compound & space group & system & functional & remark & result & observed \\
\hline
Cs2Sc2PaSe6 & C2/m & - & r2SCAN+rVV10 & - & nearest-neighbour Sc–Se distance 2.73 Å; nearest-neighbour Pa–Se distance 2.85 Å; nearest-neighbour Cs–Se distance 3.54 Å & - \\
Ti$_5$Ga$_3$Al & P6$_3$/mcm, no. 193 & Ti interstitial migration, path: the easiest that leads in all three directions & r2SCAN on a learned potential's paths & - & 3D migration barrier 0.47 eV & - \\
Ca$_3$SbP & Pmmn, no. 59 & - & r2SCAN+rVV10 & - & B/G ratio 1.57; P-wave velocity V$_P$ 5.16 km s⁻¹; transverse elastic wave velocity v$_t$ 3.03 km s⁻¹; Debye velocity 3.36 km s⁻¹; T$_D$ 327 K; minimal lattice thermal conductivity (k$_{min}$) 0.67 W m⁻¹ K⁻¹ & - \\
Ba$_2$CaTe$_3$ & P-3m1, no. 164 & N-for-Te substitution, site 2d at 1/3 2/3 0.86 & HSE06 & - & (+/2+) defect level above the top of the valence band 0.67 eV; (+/2+) defect level below the bottom of the conduction band 1.51 eV; (0/+) defect level above the top of the valence band 0.78 eV; (0/+) defect level below the bottom of the conduction band 1.40 eV; (−/0) defect level above the top of the valence band 1.13 eV; (−/0) defect level below the bottom of the conduction band 1.05 eV & - \\
non-crystalline Ta$_2$O$_5$-TiO$_2$ (47.1 mol% Ta$_2$O$_5$, balance TiO$_2$) & - & - & r2SCAN with HSE06's shift & a learned potential made the glass & computed E$_g$ (Tauc) 4.210 eV; index of refraction at 633 nm 2.220 & - \\
BaNi2In3 & Cmcm & - & r2SCAN & - & nearest-neighbour Ni–In distance 2.58 Å; nearest-neighbour Ba–In distance 3.48 Å & - \\
perovskite KNiF$_3$ & Pm-3m, no. 221 & - & BEEF-vdW & - & computed energy band gap 1.73 eV & band gap = 6.2 eV (cubic perovskite, approximate value) \\
YB & Cmcm & - & HSE06 & - & density of states N(E) averaged over approximately E$_F$ ± 0.2 eV 0.481 states/eV per atom; average band velocity magnitude at E$_F$ 4.984 10⁵ m/s & - \\